1. La-Cd-In compound La6CdIn (R32, #155): DFT (r2SCAN) unit cell volume (hexagonal axes, Z = 3) 782.2 Å³
2. As2BePPb2SbZn (P1, #1): DFT-PBEsol volume of the unit cell 201.8 Å³, number of atoms in the cell 8